Computed values

crystal, functional, remark, result
CdTe (110) [F4̄3m] covered by BaTiO₃ (010) [Amm2], r2SCAN+rVV10, -, work per unit area to separate the interface into two free surfaces 0.399 J m⁻²; shortest interatomic distance across the interface 2.20 Å; dipole-induced potential shift at the interface -0.536 eV
P42/mnm MgF2(100) on R3c LiTaO3(11-20), r2SCAN+rVV10, -, work per unit area to separate the interface into two free surfaces 2.24 J m⁻²; shortest interatomic distance across the interface 1.83 Å; dipole-induced potential shift at the interface 0.592 eV
CaCl₂ (110) [Pnnm] covered by Sc₂Te₃ (001) [Fddd], r2SCAN+rVV10, -, work per unit area to separate the interface into two free surfaces 0.45 J m⁻²; shortest interatomic distance across the interface 2.58 Å; dipole-induced potential shift at the interface -0.17 eV
GeAsSe (001) [Pnna] covered by 4H SiC (112̄0), r2SCAN+rVV10, -, work per unit area to separate the interface into two free surfaces 1.01 J m⁻²; shortest interatomic distance across the interface 2.06 Å; dipole-induced potential shift at the interface 0.63 eV
RbTbS₂ (101̄4) [R3̄m] covered by RbLuO₂ (101̄4) [R3̄m], r2SCAN+rVV10, -, work per unit area to separate the interface into two free surfaces 0.615 J m⁻²; shortest interatomic distance across the interface 2.19 Å; dipole-induced potential shift at the interface -1.32 eV
NdHg (100) [Pm3̄m] covered by NbO (100) [Pm3̄m], r2SCAN+rVV10, -, work per unit area to separate the interface into two free surfaces 2.22 J m⁻²; shortest interatomic distance across the interface 2.60 Å; contact potential difference Φ(NbO) − Φ(NdHg) 0.20 eV
P-3m1 CaMg2Sb2(0001) on I4mm Pb2ZrTiO6(110) [perovskite (100)], r2SCAN+rVV10, -, work per unit area to separate the interface into two free surfaces 1.31 J m⁻²; shortest interatomic distance across the interface 2.03 Å; dipole-induced potential shift at the interface 1.21 eV
ZnCl₂ (010) [Pna2₁] covered by Xe (110) [Fm3̄m], r2SCAN+rVV10, -, work per unit area to separate the interface into two free surfaces 0.102 J m⁻²; shortest interatomic distance across the interface 3.77 Å; dipole-induced potential shift at the interface -0.182 eV
Rh (111)–spinel-structured ZnGa₂O₄ (001) interface, r2SCAN+rVV10, this method failed a lab check: a work of adhesion's change between two substrates, reversible work per unit area to separate the interface into two free surfaces 1.37 J m⁻²; adhesion energy W_ad (capped at twice the metal's surface energy) 1.37 J m⁻²; contact angle 119 °
MoS₂ (0001) [P6₃/mmc] covered by SrH₂ (001) [Pnma], r2SCAN+rVV10, -, work per unit area to separate the interface into two free surfaces 0.38 J m⁻²; shortest interatomic distance across the interface 2.87 Å; dipole-induced potential shift at the interface -0.46 eV
CrBr₃ (0001) [R3̄] covered by Mo₂GaC (0001) [P6₃/mmc], r2SCAN+rVV10, this method failed a lab check: work of separation, work per unit area to separate the interface into two free surfaces 1.58 J m⁻²
R-3m PdCoO2(01-12) on F-43m SiC(110), r2SCAN+rVV10, this method failed a lab check: work of separation, work per unit area to separate the interface into two free surfaces 2.65 J m⁻²
P4/nmm TmOI(001) on P42/mnm SnO2(100), r2SCAN+rVV10, -, work per unit area to separate the interface into two free surfaces 0.215 J m⁻²; shortest interatomic distance across the interface 3.26 Å; dipole-induced potential shift at the interface -0.247 eV
I-42m Zr3GeO8(101) on I-42d AgGaTe2(101), r2SCAN+rVV10, -, work per unit area to separate the interface into two free surfaces 0.77 J m⁻²; shortest interatomic distance across the interface 1.83 Å
Ti₃Al (0001) [P6₃/mmc] covered by CrB (021) [Cmcm], r2SCAN+rVV10, -, work per unit area to separate the interface into two free surfaces 7.28 J m⁻²; shortest interatomic distance across the interface 2.21 Å; contact potential difference Φ(CrB) − Φ(Ti₃Al) 1.01 eV
Fm-3m SrCl2(111) on F-43m CdS(111)A, r2SCAN+rVV10, -, work per unit area to separate the interface into two free surfaces 0.442 J m⁻²; shortest interatomic distance across the interface 2.56 Å; dipole-induced potential shift at the interface -0.0130 eV
RbPrSe₂ (0001) [R3̄m] covered by Ag (111) [Fm3̄m], r2SCAN+rVV10, this method failed a lab check: work of separation, work per unit area to separate the interface into two free surfaces 0.274 J m⁻²
Zn₂SnO₄ (101) [Imma] [spinel (111)] covered by CoB (001) [Pnma], r2SCAN+rVV10, this method failed a lab check: work of separation, work per unit area to separate the interface into two free surfaces 2.34 J m⁻²
F-43m LiAlSi(110) on P63/mmc MoSe2(0001), r2SCAN+rVV10, -, work per unit area to separate the interface into two free surfaces 0.356 J m⁻²; shortest interatomic distance across the interface 2.81 Å; dipole-induced potential shift at the interface -0.353 eV
Au (001)–CuAl2-structured Ni₂B (112) interface, r2SCAN+rVV10, -, reversible work per unit area to separate the interface into two free surfaces 2.95 J m⁻²; adhesion energy W_ad (capped at twice the metal's surface energy) 2.79 J m⁻²; contact angle 0 °; interface spacing 1.54 Å
"Cu (111) [Fm3̄m] covered by ThSe (100) [Fm3̄m], fit 3", r2SCAN+rVV10, -, work per unit area to separate the interface into two free surfaces 1.67 J m⁻²; shortest interatomic distance across the interface 2.59 Å; contact potential difference Φ(ThSe) − Φ(Cu) -2.02 eV
Cd(0001) on HfSiO4(101) (zircon structure), r2SCAN+rVV10, this method failed a lab check: a work of adhesion's change between two substrates, reversible work per unit area to separate the interface into two free surfaces 0.81 J m⁻²; adhesion energy W_ad (capped at twice the metal's surface energy) 0.81 J m⁻²
TiC (100) [Fm3̄m] covered by Re (101̄0) [P6₃/mmc], r2SCAN+rVV10, -, work per unit area to separate the interface into two free surfaces 3.98 J m⁻²; shortest interatomic distance across the interface 2.08 Å; contact potential difference Φ(Re) − Φ(TiC) 0.222 eV
Fm-3m LaN(100) on R3c BiAlO3(11-20), r2SCAN+rVV10, -, work per unit area to separate the interface into two free surfaces 1.57 J m⁻²; shortest interatomic distance across the interface 2.18 Å; dipole-induced potential shift at the interface -1.03 eV